Formula & Space group & Method & Remark & Calculated direct band gap [eV] \\
\hline
Hf$_{2}$SrBaO$_{6}$ & No. 121 & DFT-PBEsol & doubtful & 3.872 \\